First-principles data

Compound; Symmetry; Method; Result
Zr6IrCo; I4/mmm, No. 139; MACE-MPA-0 (machine-learned potential); "unit cell volume 322.4 Å³; number of formula units Z 2; volume per atom 20.15 Å³"
C9H6BrClS; P21/c; r²SCAN+rVV10; "unit-cell volume (Z = 4) 879.1 Å³; volume per atom 12.21 Å³"
YAu2Tl; Fm-3m, No. 225; HSE06; "unit cell volume 347.7 Å³; number of formula units Z 4; volume per atom 21.73 Å³"
chalcopyrite CuInSe2; I-42d, No. 122; HSE06; cell volume (16 atoms) 398.1 Å³
Sc2TaC2N; P-3m1, No. 164; r2SCAN; "unit cell volume 69.60 Å³; number of atoms in the cell 6; volume per atom 11.60 Å³"
CMo2; P-3m1, No. 164; PET-MAD-S 1.6 (machine-learned potential); unit cell volume (3 atoms) 37.69 Å³
V2Sn; I4/mmm, No. 139; LDA; "unit cell volume 89.80 Å³; number of atoms in the cell 6"
HfNbSi2; Pmc21, No. 26; r2SCAN; unit cell volume (8 atoms) 128.9 Å³
In4GaAl3As8; P-4m2, No. 115; BLYP; unit-cell volume (16 atoms) 446.5 Å³
alluaudite-type Na2MnFe2(PO4)3; -; r²SCAN+U; cell volume V (80 atoms) 888.0 Å³
NaSr2NSe; P4/mmm, No. 123; LDA; "cell volume V 113.3 Å³; number of atoms in the cell 5"
CsKIn2Pb2; P4mm; HSE06; "volume of the unit cell 233.7 Å³; number of formula units Z 1"